First-principles data

compound; symmetry; theory; K_0 [GPa]
CrNi9V2; #123; r²SCAN; 219
Si4Ta3; #139; r²SCAN; 192